First-principles data

When Ti6Mn7H2 (C2) (double counting: fixed, kelvin: 600) is calculated with PBEsol+DMFT at 600 K with a fixed double counting, paramagnetic, the DMFT gap in the paramagnetic phase is 0.0 eV, the DMFT mass enhancement 1/Z is 1.8, the Sommerfeld parameter γ per f.u. in dynamical mean-field theory (DMFT) is 75.3 mJ/(mol K²), the max. long-lived local moment mz (DMFT, PM phase) is 1.0 Bohr magnetons and the largest unscreened (instantaneous) local moment along one axis within DMFT is 2.37 Bohr magnetons.